SrFe2As2 (I4/mmm) by r²SCAN → vibrational contribution to the free energy at 50 K 29 meV per atom, vibrational contribution to the free energy at 100 K 25 meV per atom, vibrational contribution to the free energy at 200 K 4 meV per atom, vibrational contribution to the free energy at 298 K -27 meV per atom, vibrational contribution to the free energy at 600 K -167 meV per atom, vibrational contribution to the free energy at 1000 K -411 meV per atom